## InMg₂PN₄ (Pmn2₁), vacant In site
r²SCAN with HSE06 band edges results
no. of unpaired electrons for defect charge -1: 2
no. of unpaired electrons for defect charge -2: 1
no. of unpaired electrons for defect charge -3: 0.00